Simulation summary

1. LiLa2NbO6 in P21/c: r²SCAN volume per atom 12.9 Å³/atom